Computed values

tetragonal ScZrTi2P2 (space group #107) by r²SCAN → relative change in magnetic moment per unit volumetric strain, (dM/M)/(dV/V) 2.94, inverse volume compressibility 139 GPa
Ag2CuGaSe4 (space group I-4) by r²SCAN → mean Ag Bader volume 22.4 Å3, mean Cu Bader volume 14.6 Å3, mean Ga Bader volume 14.8 Å3, mean Se Bader volume 29.0 Å3
cubic ScLaInSn (space group #216) by HSE06 → D(E) averaged from about 0.2 eV below to about 0.2 eV above EF 0.702 states/eV per atom, ⟨vF⟩ 4.579 10⁵ m/s
W2AlGaS8 (space group Cm), +4.5% shear strain between [010] and [100] by PBEsol → minimum optical phonon frequency ω_min at the Γ point (imaginary modes negative) 87.09 cm^-1
orthorhombic SrMgGe (space group #62), substitutional lithium on the magnesium site (LiMg), in the growth limit that most favours this defect by r2SCAN with HSE06 band edges → defect formation energy of the 0 charge state for EF at the valence band edge -0.04 eV, defect formation energy of the -1 charge state for EF at the valence band edge -0.03 eV
orthorhombic GaCr2V2S8 (space group #44) by r²SCAN → relative change in magnetic moment per unit volumetric strain, (dM/M)/(dV/V) 0.31, inverse volume compressibility 72.1 GPa
rhombohedral Na2TiTeO6 (space group #148) by HSE06 → minimum optical phonon frequency ω_min at the Γ point (imaginary modes negative) 72.62 cm^-1
monoclinic ZnMoF5 (space group #14) by r2SCAN+U → n(Zn 3d) per atom summed over filled states 9.9, centre of gravity of the occupied Zn 3d states with respect to the top of the valence band -4.94 eV, n(Mo 4d) per atom summed over filled states 3.8, centre of gravity of the occupied Mo 4d states with respect to the top of the valence band -2.50 eV, n(F 2p) per atom summed over filled states 5.7, centre of gravity of the occupied F 2p states with respect to the top of the valence band -4.57 eV
tetragonal TiRh2Pt (space group #123) by r²SCAN → density of states at the Fermi level with spin-orbit coupling 0.51 per eV per atom, cohesive energy per atom with spin-orbit coupling (SOC) 5.89 eV/atom
cubic CrSi (space group #198), dilute Ga impurity by r²SCAN (remark: it replaces Si; with a chemical potential of -0.33 eV for the replaced atom) → solution energy relative to the elemental solute 0.35 eV
monoclinic Y6As2TeSe3 (space group #12) by r2SCAN+rVV10 → reflectivity for light of wavelength 450 nm 20 %, reflectivity for light of wavelength 550 nm 11 %, reflectivity for light of wavelength 633 nm 21 %, reflectivity for light of wavelength 650 nm 28 %
rhombohedral KSr2O6I (space group #148), +1.5% biaxial strain in (11-20), no Poisson relaxation by vdW-DF3-opt2 → computed Eg^dir 2.970 eV
MnZrS4 (space group P2/m) by r2SCAN+rVV10 → average QTAIM charge of Mn 1.34 e, average QTAIM charge of Zr 2.18 e, average QTAIM charge of S -0.88 e
Fm-3m Cu(110) on Pm-3m RuAl(110) by r2SCAN+rVV10 → ideal work of separation (W_sep) 3.52 J m-2, minimum atom–atom distance between film and substrate 2.37 angstrom, work function of Cu minus that of RuAl -0.381 eV
orthorhombic YCuSnSeS2 (space group #63) by r²SCAN → magnitude of the S quadrupole coupling constant 4.03 MHz, highest NQR transition frequency for S 2.03 MHz
monoclinic La4PtAl (space group #11) by r²SCAN → mean La Bader volume 27.0 Å3, mean Pt Bader volume 34.5 Å3, mean Al Bader volume 35.2 Å3
tetragonal Zr2Zn (space group #139) by vdW-DF-cx → E_f -0.2 eV/atom
orthorhombic Dy2Ir3Ge5 (space group #72) by r²SCAN → G 56.9 GPa, Young's modulus 152 GPa, ν 0.34, D_calc 11.8 g/cm³, inverse volume compressibility 154 GPa, universal elastic anisotropy index 0.37
tetragonal Zr2Ga (space group #140) by SCAN → total magnetic moment per atom 0.0 μB/atom
monoclinic In3GaSeS3 (space group #6), (001) plane strained biaxially by -1% by HSE06 → minimum optical phonon frequency ω_min at the Γ point (imaginary modes negative) 44.26 cm^-1
LiOH (space group P4/nmm) by r2SCAN+rVV10 → NN O–H separation 0.96 angstrom, NN Li–O separation 1.94 angstrom
trigonal Ge3TeSe2 (space group #156), temperature: 600, bands: hse06, carriers: electrons, doping: 19 by AMSET without the carriers' screening of phonons (r2SCAN's bands fitted to HSE06's, with spin-orbit coupling) → μn at 600 K from AMSET 152 cm²/(V s), electron drift mobility along the second-best axis at T = 600 K from AMSET 114 cm²/(V s), relative contribution of polar optical phonons to electron scattering in the pure crystal at 600 K 78 %, inverse electron lifetime due to polar phonons in the impurity-free crystal at 600 K 40.6 per ps, electron mobility at n = 10¹⁹ cm⁻³ and 600 K (AMSET) 143 cm²/(V s), σ (AMSET, ne = 10¹⁹ cm⁻³, T = 600 K) 230 S/cm
rhombohedral BaCo2(AsO4)2 (space group #148) by r2SCAN+U → NV (300 K) 1.5e+21 cm⁻³, valence-band separation Ev1 − Ev2 within the VBM spin channel 0.29 eV, absolute energy difference between the majority- and minority-spin VBMs 0.26 eV
orthorhombic YPtTiTe5 (space group #36) by r2SCAN+rVV10 → maximum magnetic moment on an individual atom 0.64 μB, magnetization 0.00 T, abs((N_↑ − N_↓)/(N_↑ + N_↓)) at EF 0.00 %, FM stabilisation energy against the most favourable competing order -7 meV per magnetic atom
orthorhombic PdAg3 (space group #59) by r²SCAN → σ_abs/V for a small spherical nanoparticle in water at λ = 400–700 nm 28 μm²/μm³, σ_abs/V for a small spherical nanoparticle in water at λ = 700–1350 nm 5.2 μm²/μm³
monoclinic MoO2Br2 (space group #9) by r2SCAN and r2SCAN+rVV10 (remark: signs depend on the cell's orientation) → linear electro-optic coefficient r21 -0.15 pm/V, linear electro-optic coefficient r11 0.10 pm/V, linear electro-optic coefficient r51 0.06 pm/V, linear electro-optic coefficient r62 0.05 pm/V
CaLaAlO4 (space group I4mm) by Boltzmann equation in the hybrid HSE06 → proportion of lattice thermal conductivity due to interband phonon tunnelling at room temperature (Boltzmann transport, HSE06) 8.20 %, max-to-min anisotropy ratio of the phonon thermal conductivity at room temperature from HSE06 BTE calculations 1.51, smallest principal value of the lattice thermal conductivity tensor at room temperature (HSE06) 4.76 W/m-K, HSE06 mean relative line width of the phonon modes at room temperature from the Peierls-Boltzmann equation 3.13 %, average κL at room temperature (HSE06, BTE) 6.39 W/m-K
tetragonal Ba2Pt3AuBi4 (space group #115) by r2SCAN+rVV10 → σ_abs/V for a small spherical nanoparticle in water at λ = 400–700 nm 21 μm²/μm³, σ_abs/V for a small spherical nanoparticle in water at λ = 700–1350 nm 6.8 μm²/μm³
orthorhombic BiCrO3, at a temperature of 300 K by r2SCAN+U → cubic anharmonic force as a percentage of the harmonic force at classical thermal displacements 14, four-phonon share of heat-carrying phonon scattering in per cent 37, 100 × κC/(κP + κC) 31
Zr5NO2, (110) film, about 10 Å thick (on the ordered crystal's own axes), with S for the outermost O by HSE06 → D(E) averaged from about 0.2 eV below to about 0.2 eV above EF 0.476 states/eV per atom
hexagonal ScAuAl (space group #190) by r²SCAN → width of the hyperbolic frequency range 0.00 eV, average interband dielectric loss factor ε″ over the 800–2500 nm band 32
hexagonal Nb2Zn3Al (space group #194) by r²SCAN → G 103 GPa, Young's modulus 253 GPa